Computed values

Task: estimate the MS0 result for HfZr2C3 (space group P3m1, #156).
Answer: volume per atom 16 Å3/atom

Task: estimate the r²SCAN+rVV10 result for In3Se4 (space group R-3m, #166) (at 300 K).
Answer: Λ_median of heat-carrying phonons 4.0 nm, median vg of heat-carrying phonons 1.5 km/s and thermal-conductivity-weighted median phonon lifetime 2.7 ps